DFT results

Mg3Pt5 (space group Pbam) by r2SCAN meta-GGA → energy above hull 16 meV/atom, cohesive energy 4.94 eV/atom, states at Fermi level 0.48 per eV per atom, unenhanced Sommerfeld coefficient 9.12 mJ/(mol K²), density 14.17 g/cm³, formation energy with spin-orbit coupling -0.718 eV/atom
CeIr₂B₂C (space group I4/mmm, No. 139) by r2SCAN meta-GGA → energy above hull 4 meV/atom, cohesive energy 7.05 eV/atom, states at Fermi level 0.31 per eV per atom, unenhanced Sommerfeld coefficient 4.38 mJ/(mol K²), density 12.15 g/cm³, formation energy with spin-orbit coupling -0.678 eV/atom
Cu₄Au₅Ge (space group P4/mmm, No. 123) by r2SCAN meta-GGA → energy above hull 63 meV/atom, cohesive energy 3.64 eV/atom, states at Fermi level 0.29 per eV per atom, unenhanced Sommerfeld coefficient 6.9 mJ/(mol K²), density 14.25 g/cm³, formation energy with spin-orbit coupling 0.009 eV/atom
ZrPdAl (space group P6₃/mmc, No. 194) by r2SCAN meta-GGA → energy above hull 57 meV/atom, cohesive energy 5.20 eV/atom, states at Fermi level 0.54 per eV per atom, unenhanced Sommerfeld coefficient 3.84 mJ/(mol K²), density 7.23 g/cm³
Cu₂Au₇ (space group P-31m, No. 162) by r2SCAN meta-GGA → energy above hull 27 meV/atom, cohesive energy 3.53 eV/atom, states at Fermi level 0.27 per eV per atom, unenhanced Sommerfeld coefficient 5.67 mJ/(mol K²), density 16.96 g/cm³, formation energy with spin-orbit coupling -0.010 eV/atom
La₆NiAg₂ (space group P2₁/c, No. 14) by r2SCAN meta-GGA → energy above hull 56 meV/atom, cohesive energy 3.92 eV/atom, states at Fermi level 1.14 per eV per atom, unenhanced Sommerfeld coefficient 24.12 mJ/(mol K²), density 6.42 g/cm³
LaAuZn₂Ge (space group I4mm, No. 107) by r2SCAN meta-GGA → energy above hull 0.0 meV/atom, cohesive energy 3.48 eV/atom, states at Fermi level 0.41 per eV per atom, unenhanced Sommerfeld coefficient 4.75 mJ/(mol K²), density 8.88 g/cm³, formation energy with spin-orbit coupling -0.664 eV/atom
ZrAuB (space group Cmcm, No. 63) by r2SCAN meta-GGA → energy above hull 75 meV/atom, cohesive energy 5.88 eV/atom, states at Fermi level 0.25 per eV per atom, unenhanced Sommerfeld coefficient 1.80 mJ/(mol K²), density 11.47 g/cm³, formation energy with spin-orbit coupling -0.790 eV/atom
Ni2AuTe3 (space group P-3m1) by r2SCAN meta-GGA → energy above hull 79 meV/atom, cohesive energy 3.36 eV/atom, states at Fermi level 0.33 per eV per atom, unenhanced Sommerfeld coefficient 4.74 mJ/(mol K²), density 8.99 g/cm³, formation energy with spin-orbit coupling -0.092 eV/atom
Ni2IrCu (space group Cmmm) by r2SCAN meta-GGA → energy above hull 43 meV/atom, cohesive energy 5.05 eV/atom, states at Fermi level 0.97 per eV per atom, unenhanced Sommerfeld coefficient 9.12 mJ/(mol K²), density 13.11 g/cm³, formation energy with spin-orbit coupling 0.022 eV/atom
Ag6Al5 (space group P1) by r2SCAN meta-GGA → energy above hull 44 meV/atom, cohesive energy 3.20 eV/atom, states at Fermi level 0.30 per eV per atom, unenhanced Sommerfeld coefficient 7.7 mJ/(mol K²), density 7.19 g/cm³
ZrVFe (space group Amm2, No. 38) by r2SCAN meta-GGA → energy above hull 10 meV/atom, cohesive energy 5.11 eV/atom, states at Fermi level 0.64 per eV per atom, unenhanced Sommerfeld coefficient 4.53 mJ/(mol K²), density 6.95 g/cm³